Calculations on C12H20F2GeN2O2 (C2/c, #15) with r2SCAN+rVV10 yield an energy above hull of 137 meV/atom, a cohesive energy of 4.52 eV/atom and a density of 1.74 g/cm³.
With r2SCAN, we obtain for ordered Sr0.5Ca0.5AgF3 (P21/c, #14) an energy above hull of 94 meV/atom, a cohesive energy of 4.40 eV/atom and a density of 4.75 g/cm³.
With r2SCAN+rVV10, we obtain for Hg2PBrCl (C2/m) an energy above hull of 0.0 meV/atom, a cohesive energy of 2.08 eV/atom, a density of 7.42 g/cm³ and a formation energy with spin-orbit coupling of -0.519 eV/atom.
With r2SCAN+rVV10, we obtain for C16H12O4Sn (P-421c, #114) an energy above hull of 417 meV/atom, a cohesive energy of 5.07 eV/atom, a density of 1.79 g/cm³ and a formation energy with spin-orbit coupling of -0.032 eV/atom.
Calculations on C12H8Br2CoN4 (Pnnm, #58) with r2SCAN+rVV10 yield an energy above hull of 291 meV/atom, a cohesive energy of 5.10 eV/atom and a density of 2.01 g/cm³.
Calculations on Cs3Sc2NpS6 (C2/m, #12) with r2SCAN+rVV10 yield an energy above hull of 14 meV/atom, a cohesive energy of 4.82 eV/atom and a density of 4.69 g/cm³.
Calculations on K6MgTe4 (P63mc, #186) with r2SCAN+rVV10 yield an energy above hull of 0.0 meV/atom, a cohesive energy of 2.82 eV/atom, a density of 2.95 g/cm³ and a formation energy with spin-orbit coupling of -1.238 eV/atom.
Calculations on La3GaO6 (Cmc21, #36) with r2SCAN yield an energy above hull of 0.0 meV/atom, a cohesive energy of 6.51 eV/atom and a density of 6.12 g/cm³.
With r2SCAN+rVV10, we obtain for CsBaBiCl6 (P-31c) an energy above hull of 97 meV/atom, a cohesive energy of 3.53 eV/atom, a density of 3.32 g/cm³ and a formation energy with spin-orbit coupling of -1.985 eV/atom.
Calculations on Cs2TlBiBr6 (P21/c, #14) with r2SCAN+rVV10 yield an energy above hull of 18 meV/atom, a cohesive energy of 2.92 eV/atom, a density of 4.84 g/cm³ and a formation energy with spin-orbit coupling of -1.329 eV/atom.
With r2SCAN, we obtain for BaTaN2 (Cmce) an energy above hull of 82 meV/atom, a cohesive energy of 6.14 eV/atom, a density of 7.65 g/cm³ and a formation energy with spin-orbit coupling of -1.246 eV/atom.
With r2SCAN+rVV10, we obtain for C4H10CdCl4F6N2 (C2/c, #15) an energy above hull of 91 meV/atom, a cohesive energy of 3.81 eV/atom and a density of 2.34 g/cm³.
In the lab, CsAgO (KAgO type, I-4) shows a density of 5.1 g/cm³ (directly measured density). With r2SCAN+rVV10, we obtain for CsAgO (I4/mmm, #139) an energy above hull of 0.0 meV/atom, a cohesive energy of 3.15 eV/atom and a density of 5.42 g/cm³.
With r2SCAN+U+rVV10, we obtain for CaPbCrCl6 (Cc, #9) an energy above hull of 43 meV/atom, a density of 3.51 g/cm³ and a formation energy with spin-orbit coupling of -1.746 eV/atom.
With r2SCAN, we obtain for MgSc2O4 (Fd-3m, #227) an energy above hull of 45 meV/atom, a cohesive energy of 6.58 eV/atom and a density of 3.54 g/cm³.
Calculations on Zn4MnO5 (Cm, #8) with r2SCAN+U yield an energy above hull of 9 meV/atom and a density of 5.43 g/cm³.